1. copper(111)/lanthanum fluoride selenide (0001) interface: r2SCAN+rVV10 shortest distance across 2.39 Å, interface dipole 0.396 eV
2. AuSn(10-10)/SrIn₂P₂(0001) interface: r2SCAN+rVV10 shortest distance across 2.75 Å, interface dipole -0.21 eV